compound  functional  remark  result
bcc Li(110) on δ-Ni2Si(100), fit 2  r²SCAN+rVV10  -  work of separation 2.44 J/m^2; shortest film–substrate distance 2.47 Å; ΔΦ (Li relative to Ni2Si) -1.38 eV
C15 YNi2(100) on wolframite InNbO4(010)  r²SCAN+rVV10  this method failed a lab check: work of separation  work of separation 2.63 J/m^2
tetragonal Hf3Ge(110) on cubic GaP(110)  r²SCAN+rVV10  this method failed a lab check: work of separation  work of separation 3.09 J/m^2
zinc-blende AlSb(110) on cubic RbI(100)  r²SCAN+rVV10  -  work of separation 0.20 J/m^2; shortest film–substrate distance 2.79 Å; interface dipole (ID) 1.26 eV
AgMg(110)/rock salt-type NaF(001) interface  r²SCAN+rVV10  this method failed a lab check: a work of adhesion's change between two substrates  work of separation 0.37 J/m^2; adhesion energy Wad (capped at twice the metal's surface energy) 0.37 J/m^2; Young–Dupré contact angle 132 deg
C15 NdPt2(100) on cubic YSe(100)  r²SCAN+rVV10  -  work of separation 1.78 J/m^2; shortest film–substrate distance 2.62 Å; ΔΦ (NdPt2 relative to YSe) 1.62 eV
cubic GaN(111)A on orthorhombic AlInN2(010) [wurtzite (10-10)]  r²SCAN+rVV10  -  work of separation 2.92 J/m^2; shortest film–substrate distance 1.95 Å; interface dipole (ID) -0.676 eV
tetragonal AlInP2(100) [zincblende (110)] on orthorhombic Ca3AsN(100)  r²SCAN+rVV10  -  work of separation 1.41 J/m^2; shortest film–substrate distance 1.84 Å; interface dipole (ID) 3.99 eV
fcc Cu(111) on TiSi2-type RuAl2(111)  r²SCAN+rVV10  this method failed a lab check: work of separation  work of separation 2.95 J/m^2
hexagonal Zr(0001) on cubic PbS(111)  r²SCAN+rVV10  this method failed a lab check: work of separation  work of separation 2.88 J/m^2
monoclinic Hf2Te(001) on rhombohedral InSe(0001)  r²SCAN+rVV10  this method failed a lab check: work of separation  work of separation 0.56 J/m^2
hexagonal Ti3Se4(10-10) on cubic YbHg(110)  r²SCAN+rVV10  -  work of separation 1.62 J/m^2; shortest film–substrate distance 2.88 Å; ΔΦ (Ti3Se4 relative to YbHg) 1.31 eV